DFT results

alpha-BaZn2As2 in Pnma, electrons by r2SCAN+SOC (remark: The undoped crystal's own electrons and holes change the coefficient by 10 μV/K or more up to 10¹⁸ per cm³ at 600 K and up to 10¹⁹ at 900 K, and the second set's often at heavier doping and lower temperature too. Those values hang on the gap, and on giving electrons and holes the same relaxation time. r2SCAN usually makes a gap too narrow. HSE06 gives these bands a gap of 0.72 eV) -> (S²σ/τ)_max at T = 600 K 13 ×10¹⁰ W/(m K² s), (S²σ/τ)_max at T = 900 K 26 ×10¹⁰ W/(m K² s)
cubic dipotassium hexabromoplatinate in Fm-3m, no. 225, positive charge carriers (holes) by r2SCAN+SOC (remark: The undoped crystal's own electrons and holes change the coefficient by 10 μV/K or more up to 10¹⁸ per cm³ at 900 K, and the second set's often at heavier doping and lower temperature too. Those values hang on the gap, and on giving electrons and holes the same relaxation time. r2SCAN usually makes a gap too narrow. HSE06 gives these bands a gap of 1.94 eV) -> (S²σ/τ)_max at T = 300 K 21 ×10¹⁰ W/(m K² s), (S²σ/τ)_max at T = 600 K 40 ×10¹⁰ W/(m K² s), (S²σ/τ)_max at T = 900 K 47 ×10¹⁰ W/(m K² s)
Ba₂PrSbO₆ in Fm-3m, no. 225, conduction electrons by HSE -> (S²σ/τ)_max at T = 300 K 9.2 ×10¹⁰ W/(m K² s), (S²σ/τ)_max at T = 600 K 33 ×10¹⁰ W/(m K² s), (S²σ/τ)_max at T = 900 K 62 ×10¹⁰ W/(m K² s)
CaZn₃O₄ (calcium zinc oxide) in Amm2, no. 38, positive charge carriers (holes) by HSE06+SOC -> (S²σ/τ)_max at T = 300 K 17 ×10¹⁰ W/(m K² s), (S²σ/τ)_max at T = 600 K 42 ×10¹⁰ W/(m K² s), (S²σ/τ)_max at T = 900 K 56 ×10¹⁰ W/(m K² s)
strontium metavanadate in Pnma, no. 62, conduction electrons by HSE06+SOC (remark: The electrons are so heavy that they may hop rather than move in bands, which the calculation assumes) -> (S²σ/τ)_max at T = 300 K 18 ×10¹⁰ W/(m K² s), (S²σ/τ)_max at T = 600 K 27 ×10¹⁰ W/(m K² s), (S²σ/τ)_max at T = 900 K 29 ×10¹⁰ W/(m K² s)
plumbous oxide in Pnma, no. 62, positive charge carriers (holes) by r2SCAN+SOC -> (S²σ/τ)_max at T = 300 K 9.2 ×10¹⁰ W/(m K² s), (S²σ/τ)_max at T = 600 K 29 ×10¹⁰ W/(m K² s), (S²σ/τ)_max at T = 900 K 48 ×10¹⁰ W/(m K² s)
YCuSnS₃ (yttrium copper tin sulfide) in P2₁/m, no. 11, conduction electrons by HSE06+SOC -> (S²σ/τ)_max at T = 300 K 10 ×10¹⁰ W/(m K² s), (S²σ/τ)_max at T = 600 K 27 ×10¹⁰ W/(m K² s), (S²σ/τ)_max at T = 900 K 44 ×10¹⁰ W/(m K² s)
MgCd₃Te₄ (magnesium cadmium telluride) in P-43m, no. 215, positive charge carriers (holes) by r2SCAN+SOC -> (S²σ/τ)_max at T = 300 K 6.5 ×10¹⁰ W/(m K² s), (S²σ/τ)_max at T = 600 K 19 ×10¹⁰ W/(m K² s), (S²σ/τ)_max at T = 900 K 36 ×10¹⁰ W/(m K² s)
indium monoiodide in Cmcm, no. 63, positive charge carriers (holes) by HSE06+SOC -> (S²σ/τ)_max at T = 300 K 7.6 ×10¹⁰ W/(m K² s), (S²σ/τ)_max at T = 600 K 22 ×10¹⁰ W/(m K² s), (S²σ/τ)_max at T = 900 K 38 ×10¹⁰ W/(m K² s)
Ba₂PtZrO₆ (barium platinum zirconium oxide) in Fm-3m, no. 225, conduction electrons by HSE06+SOC -> (S²σ/τ)_max at T = 300 K 37 ×10¹⁰ W/(m K² s), (S²σ/τ)_max at T = 600 K 67 ×10¹⁰ W/(m K² s), (S²σ/τ)_max at T = 900 K 94 ×10¹⁰ W/(m K² s)
Ag2GaAlTe4 in I-4, holes by HSE06+SOC -> max. power factor/τ (Seebeck magnitude ≥ 100 μV/K, T = 300 K) 5.2 ×10¹⁰ W/(m K² s)
SrLaScO4 in Cmc21, electrons by HSE06+SOC -> (S²σ/τ)_max at T = 300 K 6.9 ×10¹⁰ W/(m K² s), (S²σ/τ)_max at T = 600 K 23 ×10¹⁰ W/(m K² s), (S²σ/τ)_max at T = 900 K 42 ×10¹⁰ W/(m K² s)
B3 zinc monoxide, conduction electrons by r2SCAN+SOC -> (S²σ/τ)_max at T = 300 K 1.7 ×10¹⁰ W/(m K² s), (S²σ/τ)_max at T = 600 K 4.7 ×10¹⁰ W/(m K² s), (S²σ/τ)_max at T = 900 K 8.6 ×10¹⁰ W/(m K² s)
perovskite YGaO₃, positive charge carriers (holes) by HSE06+SOC -> (S²σ/τ)_max at T = 300 K 18 ×10¹⁰ W/(m K² s), (S²σ/τ)_max at T = 600 K 28 ×10¹⁰ W/(m K² s), (S²σ/τ)_max at T = 900 K 29 ×10¹⁰ W/(m K² s)
rhombohedral beta-cuprous thiocyanate, positive charge carriers (holes) by HSE06+SOC -> (S²σ/τ)_max at T = 300 K 9.1 ×10¹⁰ W/(m K² s), (S²σ/τ)_max at T = 600 K 25 ×10¹⁰ W/(m K² s), (S²σ/τ)_max at T = 900 K 44 ×10¹⁰ W/(m K² s)
Y₃GaC (yttrium gallium carbide) in Pm-3m, no. 221, conduction electrons by r2SCAN+SOC (remark: The undoped crystal's own electrons and holes change the coefficient by 10 μV/K or more up to 10²⁰ per cm³ at 300 K, up to 10²⁰ at 600 K and up to 10²¹ at 900 K, and the second set's often at heavier doping and lower temperature too. Those values hang on the overlap, and on giving electrons and holes the same relaxation time. r2SCAN can close a real gap. HSE06 gives these bands no gap) -> (S²σ/τ)_max at T = 300 K 5.2 ×10¹⁰ W/(m K² s), (S²σ/τ)_max at T = 600 K 17 ×10¹⁰ W/(m K² s), (S²σ/τ)_max at T = 900 K 30 ×10¹⁰ W/(m K² s)